r2SCAN+rVV10 run on P4/mmm TiAl(101) on P63/mmc MoTe2(0001) (remark: this method failed a lab check: work of separation) finished: W_sep = 0.93 J m-2
r2SCAN+rVV10 run on rhombohedral RbLuS2 (10-14)/hexagonal BaAgP (11-20) finished: W_sep = 0.710 J m-2, shortest nearest-neighbor distance across the interface = 2.69 Å, interfacial dipole = -0.227 eV
r2SCAN+rVV10 run on bilayer Ta2Pd3Te5 (remark: this method failed a lab check: work of separation) finished: work of separation W_sep = 0.353 J m-2
r2SCAN+rVV10 run on α-Al (111)/t-HfO2 (101), coincidence cell 2 (remark: this method failed a lab check: work of separation) finished: W_sep = 0.915 J m-2
r2SCAN+rVV10 run on monoclinic HfTe3 (001)/hexagonal Ta3AlC2 (0001) finished: W_sep = 2.11 J m-2, shortest nearest-neighbor distance across the interface = 2.75 Å, contact potential difference (CPD) = -0.27 eV
r2SCAN+rVV10 run on hexagonal MoSe2 (0001)/orthorhombic CoAsS (010) finished: W_sep = 0.33 J m-2, shortest nearest-neighbor distance across the interface = 3.23 Å, interfacial dipole = -0.06 eV
r2SCAN+rVV10 run on Fm-3m TiN(100) on Fm-3m NaCl(100) (remark: this method failed a lab check: work of separation) finished: W_sep = 0.334 J m-2
r2SCAN+rVV10 run on MgWO4 (−111)–Bi (0001) interface (remark: this method failed a lab check: a work of adhesion's change between two substrates) finished: W_sep = 0.30 J m-2, W_adh (upper limit 2 × metal surface energy) = 0.30 J m-2, Young's contact angle = 92 degrees
r2SCAN+rVV10 run on cubic GaAs (110)/orthorhombic KO (110) finished: W_sep = 0.47 J m-2, shortest nearest-neighbor distance across the interface = 1.94 Å, interfacial dipole = 1.82 eV
r2SCAN+rVV10 run on ζ-Fe2N-type W2C (010)/hexagonal TaB2 (0001) finished: W_sep = 5.65 J m-2, shortest nearest-neighbor distance across the interface = 2.14 Å, contact potential difference (CPD) = -0.14 eV
r2SCAN+rVV10 run on P21/c MoO2(10-1) on I4/mcm Hf2Ge(112), fit 2 finished: W_sep = 3.38 J m-2, shortest nearest-neighbor distance across the interface = 1.91 Å, contact potential difference (CPD) = 2.57 eV
r2SCAN+rVV10 run on Pm-3n Nb3Au(110) on Pm-3m Rb3AuO(110) (remark: this method failed a lab check: work of separation) finished: W_sep = 2.00 J m-2